{"compound": "rhombohedral CdCl2(0001) covered by hexagonal BN(0001), coincidence cell 2", "method": "r2SCAN+rVV10", "work of separation [J/m²]": 0.259, "shortest distance across [Å]": 3.37, "interface dipole [eV]": -0.0233}
{"compound": "CuMnTaO6", "space_group": "P4_2nm, tetragonal", "method": "r2SCAN+U shifted to the HSE06 gap", "refractive index at 589 nm (across c)": 3.71, "refractive index at 589 nm (along c)": 3.42}
{"compound": "CsK2OCl", "space_group": "P4/mbm", "system": "on the lattice of RbK2OCl", "method": "DSH", "computed band gap [eV]": 3.87}
{"compound": "V2O3F", "space_group": "C2, monoclinic", "method": "r2SCAN+U", "hole mass (along c) [m_e]": 4.9, "hole mass (normal to the bc plane) [m_e]": 11, "hole mass (along b) [m_e]": 25}
{"compound": "Sr3LaMn4O12", "space_group": "Im-3m, cubic", "method": "r2SCAN+U", "quadrupole coupling size (La) [MHz]": 2.24, "highest NQR line (La) [MHz]": 0.480, "field gradient Vzz (Mn) [×10²¹ V/m²]": 1.26, "field gradient's asymmetry (Mn)": 0.26, "quadrupole coupling size (Mn) [MHz]": 10.1, "highest NQR line (Mn) [MHz]": 2.98}
{"compound": "CH3O3PSn", "space_group": "P2_1/c, monoclinic", "method": "r2SCAN+rVV10", "electrons per atom (filled shells, C 2p)": 3.6, "band centre from the valence band top (filled shells, C 2p) [eV]": -4.48, "electrons per atom (filled shells, P 3p)": 1.2, "band centre from the valence band top (filled shells, P 3p) [eV]": -5.43, "electrons per atom (filled shells, O 2p)": 5.0, "band centre from the valence band top (filled shells, O 2p) [eV]": -3.43}
{"compound": "Sr4LaO(BO3)3", "space_group": "Cm", "method": "r2SCAN meta-GGA", "largest Pockels coefficient [pm/V]": 2.29, "largest n3r [pm/V]": 12.0, "largest n3r over the permittivity along the field [pm/V]": 1.13}
{"compound": "MgBe2Te3", "space_group": "Cc, monoclinic", "system": "(101) face", "method": "r2SCAN meta-GGA", "surface energy [J/m²]": 0.37}
{"compound": "K2LiCaI5", "space_group": "Cmc2_1, orthorhombic", "method": "r2SCAN+rVV10", "mean Bader basin volume (K) [Å³]": 23.0, "mean Bader basin volume (Li) [Å³]": 4.1, "mean Bader basin volume (Ca) [Å³]": 14.7, "mean Bader basin volume (I) [Å³]": 55.0}
{"compound": "Tl3PmSm2S6", "space_group": "C2/m, monoclinic", "method": "r2SCAN+rVV10", "formation energy [eV per atom]": -1.70}
{"compound": "monoclinic HfO2", "space_group": "P2_1/c, monoclinic", "system": "sulfur–copper complex (S_O–Cu_i)", "method": "HSE06 hybrid DFT", "remark": "a level of S_O–Cu_i may be missing", "binding energy (positive if they attract) (S_O(+2) + Cu_i(+2) → S_O–Cu_i(+4)) [eV]": -0.53, "binding energy (positive if they attract) (S_O(0) + Cu_i(+2) → S_O–Cu_i(+2)) [eV]": 0.50, "binding energy (positive if they attract) (S_O(0) + Cu_i(+1) → S_O–Cu_i(+1)) [eV]": 0.79, "binding energy (positive if they attract) (S_O(0) + Cu_i(-1) → S_O–Cu_i(-1)) [eV]": 0.97}
{"compound": "CaRhSb2", "space_group": "R3m, rhombohedral", "method": "HSE06 hybrid DFT", "remark": "doubtful: it includes the strain energy of another functional's geometry", "formation energy [eV per atom]": -0.78}
{"compound": "Hg2ZnTe3", "space_group": "Cc, monoclinic", "system": "mercury monovacancy (V_Hg), 4a site (0, 0.08, 0), most favorable growth conditions for the defect", "method": "r2SCAN+rVV10 with HSE06 band edges", "remark": "further charges may be stable", "formation energy with Fermi level at valence band top (charge +2) [eV]": 1.92, "formation energy with Fermi level at valence band top (charge 0) [eV]": 1.38, "formation energy with Fermi level at valence band top (charge -2) [eV]": 1.58}
{"compound": "Mo3W3Pt2", "space_group": "R32, rhombohedral", "method": "SevenNet-l3i5 (machine-learned potential)", "bulk modulus [GPa]": 266}
{"compound": "Co2AgAl", "space_group": "P3m1, trigonal", "system": "(11-20) face, 8.1 Å thick", "method": "r2SCAN meta-GGA", "density of states within about 0.2 eV of the Fermi level [states/eV per atom]": 0.499, "spin polarisation near the Fermi level [%]": -45.27, "largest spin moment on one atom [μB]": 2.147}
{"compound": "6H-CdI2", "space_group": "P3m1, trigonal", "system": "temperature: 300 K", "method": "r2SCAN+rVV10", "median free path (heat carriers) [nm]": 12, "median speed (heat carriers) [km/s]": 1.4, "median lifetime (heat carriers) [ps]": 6.9}
{"compound": "RbBiIn2I6", "space_group": "R3, rhombohedral", "method": "r2SCAN+rVV10", "electrons per atom (filled shells, Rb 4p)": 6.0, "band centre from the valence band top (filled shells, Rb 4p) [eV]": -11.59, "electrons per atom (filled shells, Bi 6s)": 2.0, "band centre from the valence band top (filled shells, Bi 6s) [eV]": -11.49, "electrons per atom (filled shells, Bi 6p)": 2.3, "electrons per atom (filled shells, In 5s)": 1.9}
{"compound": "CeEuV2O8", "space_group": "I-4m2", "method": "r2SCAN meta-GGA", "nearest neighbours (V–O) [Å]": 1.71, "nearest neighbours (Ce–O) [Å]": 2.39, "nearest neighbours (Eu–O) [Å]": 2.41}
{"compound": "ThInH", "space_group": "Cmcm", "method": "r2SCAN meta-GGA", "mean Bader charge (Th) [e]": 1.65, "mean Bader charge (In) [e]": -0.95, "mean Bader charge (H) [e]": -0.70}
{"compound": "MnGa2", "space_group": "P-1", "system": "(1-10) surface", "method": "r2SCAN meta-GGA", "surface energy [J/m²]": 0.87}
{"compound": "La5In4Ge", "space_group": "P4/mmm, tetragonal", "method": "r2SCAN meta-GGA", "colour CIELAB (L*)": 82, "colour CIELAB (a*)": -2, "colour CIELAB (b*)": 2, "colour CIELAB (C*)": 3}
{"compound": "LiGaW2O8", "space_group": "P2/c, monoclinic", "system": "fluorine-for-oxygen substitution (F_O), 4g (0.37, 0.38, 0.43)", "method": "HSE06 hybrid DFT", "transition level above valence band (+1/0) [eV]": 3.89, "transition level below conduction band (+1/0) [eV]": 0.79, "transition level above valence band (0/-1) [eV]": 4.13, "transition level below conduction band (0/-1) [eV]": 0.55}
{"compound": "BaZnGa", "space_group": "P-6m2, hexagonal", "system": "silicon-for-gallium substitution (Si_Ga), on 1 of 8 sublattice sites", "method": "r2SCAN meta-GGA", "density of states within about 0.4 eV of the Fermi level [states/eV per atom]": 0.723}
{"compound": "Ca2AuCuP2", "space_group": "P-6m2, hexagonal", "method": "DFT-LDA", "formation energy [eV per atom]": -0.92}